First-principles data

formula; space group; system; lab value; functional; result
Hf(TeO3)2; P3; -; -; r2SCAN with spin-orbit coupling; valence-band-edge valley splitting calculated with r²SCAN 0.000 meV
CaHg6Cl8; R-3; -; -; r2SCAN+rVV10; volume 32.6 Å^3/atom
NaZn4Sb3; P6_3/mmc; -; -; HSE06; computed energy band gap 0.00 eV
Ca2GaTaO6; R-3; -; -; r²SCAN; E_form -3.03 eV atom⁻¹
GaNbO4; C2/m; -; -; r2SCAN+rVV10; "density ρ 5.07 g/cm³; energy above the lowest-energy combination of other phases 21 meV per atom; cohesive energy per atom 6.14 eV atom⁻¹"
pyrite-type osmium diselenide; -; -; -; PBEsol; B0 182 GPa
CsAgMg2Te3; P4_2/mmc; -; -; HSE06; computed energy band gap 1.63 eV
Ni3Cr2S6; P-31m; -; -; r2SCAN+rVV10; "density ρ 4.71 g/cm³; cohesive energy per atom 4.39 eV atom⁻¹"
thallium monoselenide; Fm-3m; -; TlSe (tetragonal, I4/mcm): density = 8.15 g/cm³; r²SCAN; "density ρ 8.65 g/cm³; energy above the lowest-energy combination of other phases 44 meV per atom; cohesive energy per atom 2.64 eV atom⁻¹; DOS(EF) 0.57 per eV per atom"
Hg2ZrF6; R3; -; -; G0W0@r2SCAN (with r2SCAN's spin-orbit coupling added); "computed direct bandgap Eg,dir (G0W0 with SOC) 4.54 eV; computed offset of the smallest direct gap above the band gap in G0W0 with SOC 0.00 eV"
Na8OF3; R-3m; -; -; r2SCAN+rVV10; "width of the energy window where the principal components of Re ε differ in sign 2.00 eV; metric chroma (C*) 33; CIELAB lightness 82; color coordinate a* -5; CIE b* 33; lowest principal plasma energy 0.85 eV"
LaLiSi3; I4mm; -; -; PBEsol; out-of-plane (c-axis) ρλ product 50.54 10⁻¹⁶ Ω m²
Ba3Hf3GeS10; P-1; -; -; r²SCAN; electronic contribution to the dielectric constant 7.33
ordered Ga0.5Al0.5P0.5Sb0.5; P3m1; -; -; PBEsol; "single-crystal elastic constant C33 140.0 GPa; single-crystal elastic constant C44 28.51 GPa; ν (Hill average) 0.266; Vickers hardness (empirical model) 5.546 GPa; longitudinal sound speed in the polycrystalline material 5.194 km s⁻¹; polycrystalline transverse sound velocity 2.934 km s⁻¹"
MgVO2; R-3m; -; -; HSE06; net magnetic moment μ 0.00 Bohr magnetons per atom
fluorite-type lutetium dihydride; Fm-3m; +1.5% biaxial strain parallel to (001); -; vdW-DF-cx; lowest q = 0 optical phonon frequency ν_opt (minus sign if imaginary) 971.2 1/cm
Mn2PtAl2; Cmmm; -; -; r2SCAN+rVV10; volume 14.2 Å^3/atom
TiSi3C4; P-4m2; +1% biaxial strain parallel to (001); -; PBEsol; "longitudinal sound speed in the polycrystalline material 9.859 km s⁻¹; polycrystalline transverse sound velocity 5.409 km s⁻¹; θD^el 805.0 K"
IrCuGa2; P4/mmm; lattice parameters set to IrCuAl2 values; -; PBEsol; "density of states within about 0.2 eV of the Fermi energy 0.329 states/eV per atom; avg. Fermi velocity vF 5.494 10⁵ m/s; unscreened plasma energy averaged over polarisation directions 5.137 eV; ωp (basal plane) 4.699 eV; ħω_p,c 5.918 eV; (ρλ)_avg over directions 13.29 10⁻¹⁶ Ω m²"
KGeI3; Cc; -; -; r²SCAN; electronic contribution to the dielectric constant 5.35
B2 cesium chloride; -; -; band gap = 8.3 eV; HSE06; computed Eg^dir 6.545 eV
gamma-titanium aluminide; P4/mmm; ε_[110] = -1%, uniaxial; -; PET-OMat-S (machine-learned potential); "E_strain 0.434 meV per atom; uniaxial stress σ (positive in tension) -0.875 GPa"
NaPtSi; P213; -; -; r²SCAN; net magnetic moment μ 0.00 Bohr magnetons per atom
CrB-type nickel monoboride; -; +1% biaxial strain parallel to (001); -; PET-MAD-S 1.6 (machine-learned potential); lowest q = 0 optical phonon frequency ν_opt (minus sign if imaginary) 181.6 1/cm